First-principles data

r²SCAN, from the elastic constants run on caesium uranate (Cs₂UO₄) (I4/mmm, No. 139) finished: longitudinal elastic wave velocity of the polycrystalline aggregate = 3.49 km s⁻¹, polycrystalline transverse sound velocity = 1.93 km s⁻¹, ΘD (elastic) = 216 K